{"formula": "Ba2MgF6", "sg": "I4/mmm", "case": "+0.75% biaxial strain in the (001) plane", "xc": "HLE17", "calculated smallest direct gap [eV]": 8.500}